Simulation summary

C4H6N4O3S2 [P-1] was studied in HSE06+D3(BJ), where its cell volume V equals 408.1 Å³ and its number of atoms in the cell equals 38.